DFT results

## monoclinic MnMgCl4 (P2/m, monoclinic)
r2SCAN+rVV10 results
shear modulus (Hill average): 13.80 GPa
Young's modulus (Hill average): 34.84 GPa
largest spin moment on one atom: 4.522 μB
Poisson's ratio (Hill average): 0.262

## tetragonal CrCa2O3I (P4/nmm, tetragonal)
rVV10 results
mean electron effective mass: 1.64 electron masses

## monoclinic GdTaO4(010) on an orthorhombic MgTi2O5(001) substrate
r2SCAN+rVV10 results
work of separation: 1.22 J/m²
shortest distance across: 1.97 Å
interface dipole: -0.03 eV

## rhombohedral PmAgNa2Br6 (R3, rhombohedral)
r2SCAN+rVV10 results
volume: 30 Å³ per atom

## tetragonal Ga2ZnBa5 (I4/mcm, tetragonal)
r2SCAN results
plasma frequency: 1.53 eV
rms Fermi velocity: 2.48 ×10⁵ m/s
resistivity times mean free path: 56.6 ×10⁻¹⁶ Ω m²
lowest plasma frequency: 1.43 eV
highest plasma frequency: 1.57 eV
resistivity times mean free path along best axis: 53.9 ×10⁻¹⁶ Ω m²

## C46H54Si2 (P-1)
vdW-DF-C09 results
remark: doubtful: the cell isn't fully relaxed
mean electron effective mass: 4.55 electron masses

## orthorhombic Na2GeO3 (Cmc21, orthorhombic)
r2SCAN + spin-orbit coupling results
valence spin splitting: 0.00 meV
conduction spin splitting: 0.00 meV

## cubic ZrN(100) on a tetragonal MgF2(100) substrate
r2SCAN+rVV10 results
shortest distance across: 2.28 Å
interface dipole: -1.34 eV

## cubic TbAs(100) on a monoclinic ZrS3(001) substrate
r2SCAN+rVV10 results
remark: this method failed a lab check: work of separation
work of separation: 0.46 J/m²

## melt-quenched amorphous SiO2–Y2O3–TiO2 (71.2 mol% SiO2, 22.7 mol% Y2O3, 6.1 mol% TiO2)
a learned potential results
density: 3.420 g/cm³
number density: 71.927 atoms/nm³
mean coordination of the cations: 4.997

## triclinic BaPdI4O12 (P1, triclinic), hole transport
r2SCAN + spin-orbit coupling results
remark: The holes are so heavy that they may hop rather than move in bands, which the calculation assumes
Seebeck coefficient at 600 K (doping 1e+18 per cm³): 800 μV/K
Seebeck coefficient at 600 K (doping 1e+19 per cm³): 601 μV/K
Seebeck coefficient at 600 K (doping 1e+20 per cm³): 403 μV/K
Seebeck coefficient at 600 K (doping 1e+21 per cm³): 201 μV/K

## Rh2O3(II)-type In2O3, 300 K
r2SCAN results
frequency below which heat is carried (50%): 63 cm-1
frequency below which heat is carried (90%): 159 cm-1

## C impurity on the As site at the Pd(001)/GaAs(001) interface, 1.56·10¹⁴ at./cm²
r2SCAN results
remark: the reference site may not be converged; an idealized interface; this method failed its lab check on Si and Ge
segregation energy (from the interior of GaAs): -0.73 eV

## hexagonal NbScSe2 (P63/mmc, hexagonal)
r2SCAN results
net magnetic moment: 0.0 μB per atom

## tetragonal CuBiOSe (P4/nmm, tetragonal)
r2SCAN results
remark: without LO-TO splitting
highest zone-center phonon frequency: 419 cm⁻¹

## monoclinic CuAuK2Se2 (C2/m, monoclinic)
r2SCAN results
remark: doubtful
hole mass (harmonic mean over directions): 0.410 m_e

## orthorhombic NpIn2ScO8 (Cmmm, orthorhombic)
r2SCAN results
field gradient Vzz (Sc): -7.50 ×10²¹ V/m²
field gradient's asymmetry (Sc): 0.55
quadrupole coupling size (Sc): 39.9 MHz
highest NQR line (Sc): 8.28 MHz
field gradient Vzz (In): 11.7 ×10²¹ V/m²
field gradient's asymmetry (In): 0.53

## rhombohedral Ni15Fe2Ca2 (R-3m, rhombohedral)
r2SCAN results
formation energy: -0.1 eV per atom

## GaP0.9375As0.0625–Ga0.75In0.25P heterointerface, coherently strained to (001)-oriented GaP0.9375As0.0625
HSE06 + spin-orbit coupling results
electron barrier from the first layer into the second: -0.055 eV
hole barrier from the first layer into the second: -0.075 eV
theoretical first layer's gap: 2.181 eV
theoretical second layer's gap: 2.050 eV

## monoclinic Cu2AgF5 (P21/m, monoclinic)
r2SCAN+U results
volume: 13 Å³ per atom

## triclinic Ta2BaF12 (P1, triclinic)
r2SCAN results
electronic permittivity: 2.12
ionic permittivity: 3.99
refractive index: 1.46
birefringence: 0.020
reflectance below the gap: 0.035
electronic polarisability: 16.2 Å³ per formula unit

## tetragonal NiCoBaAs2 (I-4m2, tetragonal)
HSE06 results
remark: doubtful: it relaxed to a cell whose proportions differ from the given one's by over 8%
formation energy: -0.7 eV per atom

## orthorhombic InBa4SbO8 (Cmmm, orthorhombic)
r2SCAN results
shear modulus: 51.7 GPa
Young's modulus: 133 GPa
Poisson ratio: 0.29
density: 6.54 g/cm³
hydrostatic bulk modulus: 105 GPa
universal anisotropy index: 0.16

## orthorhombic In3GeO6 (Cmc21, orthorhombic), electrons as charge carriers
HSE06 + spin-orbit coupling results
highest power factor over relaxation time (300 K): 0.018 ×10¹⁰ W/(m K² s)
highest power factor over relaxation time (600 K): 0.11 ×10¹⁰ W/(m K² s)
highest power factor over relaxation time (900 K): 0.24 ×10¹⁰ W/(m K² s)